Task: estimate the r²SCAN with HSE06 band edges result for a lithium-for-calcium substitution in scheelite-type calcium molybdenum oxide (in the growth regime where the defect forms most readily).
Answer: defect formation energy at the valence band maximum (q = +1) 1.42 eV, defect formation energy at the valence band maximum (q = 0) 2.34 eV and defect formation energy at the valence band maximum (q = -1) 3.28 eV

Q: What does r²SCAN+rVV10 with HSE06 band edges give for an aluminum-for-zinc substitution in triclinic ZnIn2TeSe3 in P1 (in the growth regime where the defect forms most readily)?
A: The defect formation energy at the valence band maximum (q = +1) is -0.70 eV, the defect formation energy at the valence band maximum (q = 0) is 0.94 eV and the defect formation energy at the valence band maximum (q = -1) is 2.98 eV.

Task: estimate the r²SCAN with HSE06 band edges result for C on O's site in BaMo4O8(PO4)2 in I-42m (site 8i at 0.13 0.13 0.59, in the growth that favours it most) (remark: further charges may be stable).
Answer: defect formation energy at the valence band maximum (q = 0) 3.65 eV, defect formation energy at the valence band maximum (q = -1) 5.90 eV and defect formation energy at the valence band maximum (q = -2) 8.97 eV

Task: estimate the r²SCAN with HSE06 band edges result for a copper vacancy in monoclinic Cu2SiSe3 in Cc (4a position (0, 0.09, 0), optimal growth conditions for forming this defect).
Answer: defect formation energy at the valence band maximum (q = 0) 0.64 eV and defect formation energy at the valence band maximum (q = -1) 0.68 eV

Q: What does r²SCAN+rVV10 with HSE06 band edges give for a nitrogen-for-selenium substitution in rhombohedral HgGa4As4Se in R3m (in the growth regime where the defect forms most readily)?
A: The defect formation energy at the valence band maximum (q = 0) is 3.08 eV and the defect formation energy at the valence band maximum (q = -1) is 3.10 eV.

Q: What does r²SCAN with HSE06 band edges give for a phosphorus-for-selenium substitution in monoclinic BiRuSe (bismuth ruthenium selenide) in P21/c (in the growth regime where the defect forms most readily)?
A: The defect formation energy at the valence band maximum (q = +1) is 0.55 eV and the defect formation energy at the valence band maximum (q = -1) is 1.19 eV.

Q: What does r²SCAN with HSE06 band edges give for a hafnium vacancy in tetragonal Hf-Ni-Bi compound Hf3Ni4Bi4 in I-42m (4d site at (0, 0.5, 0.25), at the chemical potential limit giving the lowest defect formation energy) (remark: further charges may be stable)?
A: The defect formation energy at the valence band maximum (q = -1) is 2.99 eV, the defect formation energy at the valence band maximum (q = -2) is 3.34 eV, the defect formation energy at the valence band maximum (q = -3) is 3.64 eV and the defect formation energy at the valence band maximum (q = -4) is 4.12 eV.

Task: estimate the r²SCAN with HSE06 band edges result for the tin self-interstitial in tetragonal Ba4Sn3O10 (barium tin oxide) in I4/mmm (in the growth regime where the defect forms most readily) (remark: further charges may be stable).
Answer: defect formation energy at the valence band maximum (q = 0) 6.22 eV

Task: estimate the r²SCAN with HSE06 band edges result for a sulfur-for-nitrogen substitution in orthorhombic NH4CsF2 in Pnma (atomic chemical potentials pinned by the products of host decomposition).
Answer: defect formation energy at the valence band maximum (q = +1) -2.78 eV and defect formation energy at the valence band maximum (q = -1) 7.07 eV

Task: estimate the r²SCAN with HSE06 band edges result for a titanium vacancy in orthorhombic TiSn7O16 (titanium tin oxide) in Immm (in the growth regime where the defect forms most readily).
Answer: defect formation energy at the valence band maximum (q = -4) 16.41 eV

Task: estimate the r²SCAN+rVV10 with HSE06 band edges result for the lithium self-interstitial in rhombohedral LiNbCl6 (lithium hexachloroniobate) in R-3 (in the growth regime where the defect forms most readily) (remark: further charges may be stable; The perfect crystal gains by a distortion that a defect or a carrier set off in another calculation, so it is probably unstable at 0 K, and these numbers are for the undistorted form).
Answer: defect formation energy at the valence band maximum (q = +1) -2.49 eV and defect formation energy at the valence band maximum (q = 0) -0.07 eV

Q: What does r²SCAN+rVV10 with HSE06 band edges give for a sulfur vacancy in monoclinic P2S7 in P21/c (Wyckoff site 4e at 0.45, 0.1, 0.62, growth conditions giving the lowest defect formation energy) (remark: further charges may be stable)?
A: The defect formation energy at the valence band maximum (q = 0) is 0.60 eV.